Calculations on InGaPSb (Pmm2) with GGA-PBE yield a cell volume of 112.4 Å³ and a number of atoms in the cell of 4.

Calculations on rhombohedral NiS (R-3m) with BEEF-vdW yield a cell volume (hexagonal axes) of 207.2 Å³ and a number of formula units Z of 6.

Calculations on Cd2Sn2AsSb3 (C2) with r²SCAN yield a cell volume (16 atoms) of 531.8 Å³.

With r²SCAN, we obtain for In2Ru2O7 (Fd-3m) a cell volume of 997.0 Å³ and a number of atoms in the cell of 88.

Calculations on monoclinic CsTl2NbTe3Se (Cm) with PET-OMat-S (machine-learned potential) yield a cell volume of 644.1 Å³ and a number of formula units Z of 2.

Calculations on trigonal Sn3Ge12Pb (P3m1) with PET-OMat-S (machine-learned potential) yield a cell volume (Z = 1) of 439.3 Å³.

Calculations on rhombohedral PON (R3m) with GGA-PBE yield a cell volume (hexagonal axes, Z = 18) of 875.3 Å³.

Calculations on Ga3In2N5 (R-3m) with PET-OMat-S (machine-learned potential) yield a cell volume (hexagonal axes) of 332.6 Å³, a number of formula units Z of 3 and a volume per atom of 11.09 Å³.